DFT results

Ga2O4V in Imma, #74; PBEsol+DMFT at 600 K; DMFT magnetic-ion character of the band-edge states (lesser of the two edge values, 0 if there is no gap or a broad band defines it) 1 %
Ga5HfMn2 in I4/mmm, #139; PBEsol+DMFT at 600 K with a fixed double counting; DMFT magnetic-ion character of the band-edge states (lesser of the two edge values, 0 if there is no gap or a broad band defines it) 0.00 %; DMFT lasting moment m averaged over the Mn sites 2.77 μ_B
GeMn3V2 in Cmmm, #65; r2SCAN+DMFT at 600 K with a fixed double counting; DMFT magnetic-ion character of the band-edge states (lesser of the two edge values, 0 if there is no gap or a broad band defines it) 0.00 %
AuCu2Ni2Pd3 in P-4m2, #115, double counting: fixed, bands: r2scan, kelvin: 600; r2SCAN+DMFT at 600 K with a fixed double counting; DMFT magnetic-ion character of the band-edge states (lesser of the two edge values, 0 if there is no gap or a broad band defines it) 0.00 %
tetragonal Ca3Mn2O7; r2SCAN+DMFT at 600 K; DMFT magnetic-ion character of the band-edge states (lesser of the two edge values, 0 if there is no gap or a broad band defines it) 63 %